Simulation summary

Task: estimate the HSE06 result for thortveitite-type cobalt(II) pyroarsenate.
Answer: unit cell volume (Z = 2) 263.2 Å³ and volume per atom 11.96 Å³

Q: What does SG4 give for Hf2TiInC (P4/mmm)?
A: The unit cell volume (Z = 1) is 84.32 Å³.